Formula; Symmetry; Theory; Result
CrMn2Ni; Fm-3m; MEAM (force field); "unit-cell volume 190.4 Å³; number of formula units Z 4"
ZrAg4Zn5; P4/mmm; DFT (r2SCAN); "volume of the conventional unit cell (Z = 1) 160.7 Å³; volume per atom 16.07 Å³"
TiV2Au2C2; R-3m; DFT (r2SCAN); "unit cell volume (hexagonal axes) 265.4 Å³; number of atoms in the cell 21"
Ta3Ru8Sn5; P4/mmm; DFT (r2SCAN); conventional cell volume (Z = 1) 257.3 Å³
high quartz (SiO2); -; DFT (PBEsol); "cell volume 126.2 Å³; number of formula units Z 3"
ZrPt2SSe5; P3m1; r²SCAN+D3(BJ); conventional cell volume (Z = 1) 198.6 Å³
GeSi2C3; C2/m; DFT (PBE); "conventional cell volume 297.0 Å³; number of formula units Z 4; volume per atom 12.37 Å³"
BiIn7Si8O28; C2; r²SCANh; unit-cell volume (Z = 2) 1061 Å³
Mg2NiCo2Se5; P-4m2; DFT (r2SCAN); unit-cell volume (20 atoms) 459.6 Å³
2H-AgAlO2; -; MS-PBEl; "unit-cell volume 89.70 Å³; number of atoms in the cell 8"
Zr6C4P; Cmcm; DFT (r2SCAN); unit cell volume (44 atoms) 654.3 Å³
half-Heusler YAuSn; -; r²SCAN+rVV10; "cell volume V 296.6 Å³; number of formula units Z 4"